Calculated properties

Crystal & Method & Electrical resistivity of a square nanowire 8 nm wide at 300 K [micro-ohm cm] \\
\hline
MnP-type nickel germanide & GGA-PBEsol & 19.9 \\